Calculated properties

r2SCAN+rVV10 and HSE06 gives VAgP$_2$Se$_6$ (P1, no. 1) a strongest infrared line wavenumber of 440 1/cm, an integrated intensity of the strongest infrared absorption band of 389 km/mol, a combined IR intensity of all vibrational modes of 1512 km/mol and a highest longitudinal-optic (LO) polar mode frequency of 498 1/cm.